DFT results

Br6Cs2KNi (P-3m1, no. 164) was studied in r²SCAN+U+rVV10, where its transport spin polarization Pt equals 100 %.